r2SCAN predicts that Hf2Cr3Co (C2/m, No. 12) has an elastic constant C46 of 14.4 GPa.

r2SCAN gives CaSnTeO6 (P-31c, No. 163) an elastic constant C11 of 254 GPa, an elastic constant C12 of 118 GPa, an elastic constant C13 of 56.7 GPa, an elastic constant C33 of 110 GPa, an elastic constant C44 of 47.4 GPa and an elastic constant C15 of 11.1 GPa.